compound  space group  case  method  remark  defect formation enthalpy with the Fermi energy at midgap [eV]
Rb₄Mg₃H₁₀  Cmce, no. 64  interstitial rubidium, in equilibrium with the host's decomposition products  r²SCAN with HSE06 band edges  further charges may be stable  0.94
Ba₃SrSb₂O₉  P1̄, no. 2  fluorine substitutional on oxygen, most favourable growth environment for this defect, position 2i, (x, y, z) = (0.42, 0.26, 0.57)  r²SCAN with HSE06 band edges  -  0.52
HfZr₃O₈  P1, no. 1  chlorine substitutional on oxygen, 1a position (0.34, 0.36, 0.4), optimal growth conditions for forming this defect  r²SCAN with HSE06 band edges  -  0.99
ceria (CeO2)  Fm-3m  interstitial Na, in the growth that favours it most  r²SCAN with HSE06 band edges  further charges may be stable  0.29